Computed values

PBEsol run on Al5As4Sb (Imm2) finished: energy of formation = -0.4 eV/atom
r²SCAN+rVV10 run on Rb3Nb2Br9 (#194) finished: gap slope with pressure = -26.0 meV/GPa, calculated gap slope with log volume = 0.47 eV, calculated least direct gap slope with log volume = 0.35 eV, log moment slope with log volume = 0.17, hydrostatic bulk modulus = 17.9 GPa